{"formula": "BaRuO4F", "sg": "P-1", "case": "(010) surface, ending in O over O", "xc": "DFT-r2SCAN", "displacement of surface oxygen atoms away from the middle of the slab [Å]": 0.03}
{"formula": "monoclinic RhIr₅B₄(001) surface", "sg": "C2/m", "case": "outermost layer half a layer of Ir, subsurface Ir and B", "xc": "DFT-r2SCAN", "displacement of surface iridium atoms away from the middle of the slab [Å]": -0.35}